DFT results

r2SCAN with spin-orbit coupling gives RbHf2AsS3 (Pm, #6) a uniaxial spin fraction at the CB edge (r2SCAN) of 100 % and a valley splitting energy at the top of the valence band with the r2SCAN meta-GGA of 0.000 meV.
r2SCAN with spin-orbit coupling gives stannite Cu2HgGeS4 (I-42m, #121) a uniaxial spin fraction at the CB edge (r2SCAN) of 50 %, a r2SCAN spin splitting at the conduction band minimum of 0.000 meV, a uniaxial share of the spin texture around the valence band maximum, calculated with r2SCAN of 50 %, a VBM spin splitting (r2SCAN) of 3 meV and an energy separation between the valence-band maximum and the split-off band in r2SCAN of 0.065 eV.
r2SCAN with spin-orbit coupling gives CsTaSe3 (Cmc21, #36) a uniaxial spin fraction at the CB edge (r2SCAN) of 70 %, a r2SCAN spin splitting at the conduction band minimum of 33 meV, a VBM spin splitting (r2SCAN) of 0.000 meV, an αR (CBM, r2SCAN) of 0.17 eV Å and a r2SCAN-calculated Rashba SOC parameter α of the VB edge of 0.03 eV Å.
r2SCAN with spin-orbit coupling predicts that PbInSeBr (R3m, #160) has a uniaxial spin fraction at the CB edge (r2SCAN) of 72 %, a r2SCAN spin splitting at the conduction band minimum of 35 meV, a uniaxial share of the spin texture around the valence band maximum, calculated with r2SCAN of 50 %, a VBM spin splitting (r2SCAN) of 34 meV and an αR (CBM, r2SCAN) of 0.96 eV Å.